At the PBEsol level, Rb2AuF (R-3m) shows an elastic Debye temperature of 128.2 K.
At the optB88-vdW level, tetragonal Al2AuNb (P4/mmm) shows an elastic Debye temperature of 348.2 K.
At the r2SCAN level, rhombohedral ordered Mg0.75Zn0.25S0.25Te0.75 (R3m) shows an elastic Debye temperature of 226.6 K.
At the PBEsol level, trigonal Sn2CaS3 (P-3m1) shows an elastic Debye temperature of 320.0 K.